DFT results

Within GGA-PBEsol, SrMg5Te5Se (Cm) is found to have a unit cell volume of 635.1 Å³, a number of formula units Z of 2 and a volume per atom of 26.46 Å³.

alpha-PtO2 (P-3m1) was studied in rev-vdW-DF2, where its unit cell volume (3 atoms) equals 35.09 Å³.

Within r2SCAN meta-GGA, Ca4BiTe2I (I4/mmm) is found to have a cell volume of 536.6 Å³, a number of formula units Z of 2 and a volume per atom of 33.54 Å³.

Ti3MoN4 (Pm-3m) was studied in r2SCAN meta-GGA, where its cell volume V equals 77.04 Å³ and its number of formula units Z equals 1.